orthorhombic Ta5Nb6Mo [Cmmm, no. 65] | DFT-r2SCAN | heat of formation -0.01 eV atom⁻¹
CaCuGe [P-6m2] | DFT-r2SCAN | optical absorption per unit volume of a small spherical particle in water between 400 and 700 nm 25 μm²/μm³ | optical absorption per unit volume of a small spherical particle in water between 700 and 1350 nm 7.6 μm²/μm³
monoclinic Cu2CdGeSe2S2 [C2, no. 5] | DFT-HSE06 | magnetic moment per atom 0.00 μB per atom
Cr4CoIr3 [I4/mmm] | DFT-r2SCAN | Co quadrupolar coupling magnitude 38.1 MHz | highest-frequency Co NQR line 8.08 MHz
Zr6B2CS3 [C2/m] | DFT-r2SCAN | resistivity–mean free path product along the worst axis 44.6 ×10⁻¹⁶ Ω m²
Nb2SnC MAX phase [P63/mmc] | DFT-r2SCAN | computed Eg 0.00 eV [observed: band gap 0 eV (a metal, no gap)]
MnFe3Co3 [Fmm2], +2.4% uniaxial strain along [010] | DFT-HSE06 | DOS within ~0.2 eV of EF 0.299 states/eV per atom | near-EF spin polarization -22.08 % | maximum site-projected spin moment 3.805 μB
F-43m InP(111)B on R-3m Bi2Te2S(0001) | r²SCAN+rVV10 | work of separation W_sep 0.371 J m-2 | shortest film–substrate distance 3.28 Å